DFT results

At the r2SCAN+D3(BJ) level, SnSeS (space group P2/m) shows a unit-cell volume (Z = 2) of 148.2 Å³.

At the r2SCAN+U level, Li4CoTiO6 (space group P2/m) shows a unit-cell volume of 201.8 Å³ and a number of formula units Z of 2.

At the DFT-PBE level, hexagonal GaAlNP (space group P-6m2, no. 187) shows a cell volume V of 63.58 Å³ and a number of atoms in the cell of 4.

According to BLYP, luberoite (Pt5Se4) has a cell volume V (18 atoms) of 369.7 Å³.

According to HSE06+D3, CsH2PO4 (space group P21/m) has a cell volume V of 225.6 Å³ and a number of atoms in the cell of 16.

At the MACE-MPA-0 (machine-learned potential) level, sinoite (disilicon dinitride oxide) shows a unit-cell volume of 243.9 Å³ and a number of formula units Z of 4.

At the PET-MAD-S 1.6 (machine-learned potential) level, rhombohedral AgNCO (space group R3m, no. 160) shows a conventional cell volume (hexagonal axes, Z = 3) of 181.0 Å³ and a volume per atom of 15.09 Å³.

At the PET-OMat-S (machine-learned potential) level, tetragonal NbTiSi (space group I4/mmm, no. 139) shows a unit-cell volume of 190.9 Å³ and a number of atoms in the cell of 12.

At the hybrid DFT (HSE06) level, Ga5Sb2AsSe3 (space group Pmm2) shows a unit cell volume of 298.3 Å³ and a number of atoms in the cell of 11.

According to MACE-MPA-0 (machine-learned potential), PdNi3Si4 (space group Pm) has a volume of the conventional unit cell of 102.1 Å³, a number of formula units Z of 1 and a volume per atom of 12.76 Å³.

According to r2SCAN+rVV10, rhombohedral In2GaNpBr6 (space group R3, no. 146) has a cell volume (hexagonal axes, Z = 3) of 1061 Å³.

According to r2SCAN+rVV10, tetragonal CdBeSiSe4 (space group I-4, no. 82) has a unit-cell volume of 324.9 Å³ and a number of atoms in the cell of 14.